Calculated properties

Task: estimate the r²SCAN result for La3Ir2Ga4 in C2/m.
Answer: unscreened plasma energy of free electrons 2.65 eV, least unscreened plasma energy over polarisations 2.25 eV, lowest plasmon 13.16 eV, plasmonic quality −ε1/ε2 at 633 nm 0.03, sunlight absorbed by an opaque piece 45 % and daylight through a 10 nm film 27 %

Task: estimate the r2SCAN+rVV10 result for Ag2PbPdBr8 in P2/m.
Answer: unscreened plasma energy of free electrons 1.15 eV, least unscreened plasma energy over polarisations 0.51 eV, lowest plasmon 2.20 eV, width of clear window above plasmon 0.00 eV, sunlight absorbed by an opaque piece 68 % and daylight through a 10 nm film 70 %

Task: estimate the r²SCAN result for La2PtAuZn4 in Amm2.
Answer: unscreened plasma energy of free electrons 3.81 eV, least unscreened plasma energy over polarisations 3.07 eV, lowest plasmon 12.56 eV, plasmonic quality −ε1/ε2 at 633 nm 0.04, sunlight absorbed by an opaque piece 40 % and daylight through a 10 nm film 23 %

Q: What does r²SCAN give for Ag3BS4 in Pmn21?
A: The unscreened plasma energy of free electrons is 2.74 eV, the least unscreened plasma energy over polarisations is 1.78 eV, the lowest plasmon is 17.71 eV, the plasmonic quality −ε1/ε2 at 633 nm is 0.19, the sunlight absorbed by an opaque piece is 62 % and the daylight through a 10 nm film is 82 %.

Task: estimate the r²SCAN result for NbV2Ga in P4/mmm.
Answer: unscreened plasma energy of free electrons 2.98 eV, least unscreened plasma energy over polarisations 1.97 eV, lowest plasmon 19.24 eV, sunlight absorbed by an opaque piece 43 %, daylight through a 10 nm film 16 % and width of hyperbolic range 0.00 eV

Q: What does r²SCAN give for SrMg2Al in Cmcm?
A: The unscreened plasma energy of free electrons is 3.59 eV, the least unscreened plasma energy over polarisations is 2.95 eV, the lowest plasmon is 10.67 eV, the plasmonic quality −ε1/ε2 at 633 nm is 0.48, the sunlight absorbed by an opaque piece is 35 % and the daylight through a 10 nm film is 20 %.

Task: estimate the r²SCAN result for SrPd2P in Pnma.
Answer: unscreened plasma energy of free electrons 2.34 eV, least unscreened plasma energy over polarisations 1.33 eV, lowest plasmon 13.49 eV, sunlight absorbed by an opaque piece 57 %, daylight through a 10 nm film 34 % and width of hyperbolic range 0.00 eV

Q: What does r²SCAN give for Cu13Zn3 in P-6m2?
A: The unscreened plasma energy of free electrons is 7.73 eV, the least unscreened plasma energy over polarisations is 7.65 eV, the lowest plasmon is 11.14 eV, the plasmonic quality −ε1/ε2 at 633 nm is 2.2, the sunlight absorbed by an opaque piece is 19 % and the daylight through a 10 nm film is 37 %.